Simulation summary

With r2SCAN, we obtain for KIn2Bi3 [P-421m, No. 113] a unit cell volume (12 atoms) of 407.8 Å³.